Task: estimate the HSE06 hybrid DFT result for monoclinic ZnAs2.
Answer: total magnetic moment per formula unit 0.00 μB

Q: What does r2SCAN meta-GGA give for MnPbAgLiCl6 (R3, No. 146) (remark: another spin order may be lower)?
A: The magnetic moment is 5.0 μB/formula unit.